Computed values

formula; space group; theory; remark; result
CaTbAl6; P-6m2; r2SCAN; 4f moments left out; total spin moment per formula unit 0.00 μB
BaCaV2Ni2Sb4; C222; vdW-DF; another spin order may be lower; magnetic moment per formula unit 2.72 μB
thallium rhodium ruthenium oxide (Tl₄RhRu₃O₁₄); Pmna, orthorhombic; r2SCAN; the magnetic order is undecided; net magnetic moment 0.00 μB per formula unit
I1 Sb1 Se7; P-1, triclinic; r2SCAN+D4; -; magnetic moment 0.00 μB per formula unit
La1 N2 Si1; Cmce, orthorhombic; r2SCAN; -; magnetic moment 0.00 μB per formula unit
manganese iron phosphide (Mn₃FeP₄); Pm, monoclinic; PBEsol; other calculations of this phase find no net moment; net moment per formula unit 4.47 μB
F1 S1 Sc1; Pmmn, orthorhombic; optB86b-vdW; -; total magnetic moment 0.00 μB/formula unit
potassium rhodium fluoride (KRhF₆); R-3, rhombohedral; PBEsol+SOC; other calculations of this phase find no net moment; net moment 1.97 μB/formula unit
Cd6PtO8; Fm-3m; r2SCAN; -; net moment per formula unit 0.00 μB
Pd4Cu3Ge; I4/mmm; r2SCAN; -; net magnetic moment 0.00 μB per formula unit
sodium rhodium sulfide (NaRhS₂); R-3m, rhombohedral; r2SCAN; -; net magnetic moment 0.00 μB per formula unit
Ta2Au6Al; C2/m; r2SCAN; -; total magnetic moment per formula unit 0.00 μB
ZrTi₂CuCd₂ intermetallic; I4/mmm, tetragonal; AM05; another spin order may be lower; total magnetic moment 0.66 μB/formula unit
CoIr₂ intermetallic; Immm, orthorhombic; r2SCAN; -; total spin moment 1.63 μB/formula unit
infinite-layer SrFeO₂; -; r2SCAN; -; net magnetic moment per f.u. 0.00 μB
pyrochlore Cd₂Ta₂O₇; -; r2SCAN; -; magnetic moment 0.00 μB/formula unit